Compound & Space group & Method & Bulk modulus [GPa] \\
\hline
LaNb2Ga2 & I4/mmm & r2SCAN & 104 \\
Sr3Mg4Ge4 & Immm & r2SCAN & 48 \\
Ga2Al4P3As3 & P-4m2 & PBEsol & 79 \\
CaAsS3 & R-3 & LDA & 30 \\
K2MnBAsO6 & P2_1 & r²SCAN+U & 39 \\
Y2Ga3 & Cmcm & r2SCAN & 77 \\
alpha-ZrSi & Pnma & r²SCAN+rVV10 & 151 \\
LiMgPtSb & F-43m & r2SCAN & 94 \\
Sr5NbN5 & Pbcm & r2SCAN & 78 \\
V3Mo8 & C2/m & r2SCAN & 254 \\
WMoTe2Se2 & P-6m2 & r²SCAN+rVV10 & 46 \\
Ba2AuSi2 & C2/m & r2SCAN & 43 \\
BaSr2Ga4 & Immm & r2SCAN & 36 \\
CaCdAs & C2/m & PBEsol & 50 \\
SmRhZn & Pnma & r2SCAN & 104 \\
Co16InSi15 & Fm-3m & r2SCAN & 222 \\